| Compound | Space group | Functional | Result |
|---|---|---|---|
| hexagonal close-packed vanadium | - | DFT-LDA | cell volume V (2 atoms) 25.80 Å³; volume per atom 12.90 Å³ |
| NiCdBi₈ | C222 | revPBE | cell volume V (20 atoms) 626.2 Å³ |